Calculated properties

formula; space group; system; functional; remark; result
orthorhombic cesium lead bromide; -; -; DFT-HSE06; -; "ε_inf 3.70; refractive index 1.92; optical birefringence 0.112; below-gap reflectance 0.100; optical polarizability 20.8 Å³ per formula unit"
HgCdTe2; #122; -; r²SCAN+rVV10; -; "distance to the convex hull 5 meV per atom; E_coh 2.10 eV per atom; crystallographic density D_x 6.81 g cm⁻³; DFT+SOC formation energy -0.339 eV per atom"
Bi4MgO8; P-1; -; GW (G0W0@r²SCAN); -; calculated band gap 1.92 eV
zirconia; #137; Mo(i) defect, in the growth that favours it most; r²SCAN with HSE06 band edges; further charges may be stable; formation energy (E_F = E_g/2) 2.36 eV
TiPtAu; #107; Ti(Au)^× defect, 27-atom cell, from the pure elements; SevenNet-0 (machine-learned potential); -; formation energy -0.02 eV
Mo4S5SeTe2; #6; V(S)^× defect (site 3 of 5), 24-atom cell, from the pure elements; rVV10; -; formation energy 3.44 eV
indium gallium zinc oxide; #160; Na(Zn) defect; DFT-HSE06; further charges may be stable; "zero-phonon energy for electron capture at a centre of charge 0 2.41 eV; structural relaxation energy after a defect of charge 0 captures an electron 1.07 eV; average phonon energy ⟨ħω⟩ for electron trapping at a defect of charge 0 47 meV; HR factor S, lower limit (e⁻ capture, charge state 0) 22.9; classical nonradiative multiphonon (NMP) barrier for electron capture in charge state 0 0.42 eV; luminescence peak if a centre of charge 0 captures an electron radiatively 1.34 eV"
Ti2CoPb; F-43m; on the lattice of Ti2CoAl; WC; -; "electronic DOS in a window of about ±0.2 eV centered on the Fermi energy 0.610 states/eV per atom; average Fermi velocity 1.625 10⁵ m/s; spin polarisation near the Fermi level -10.02 %; maximum local spin moment 1.078 Bohr magnetons"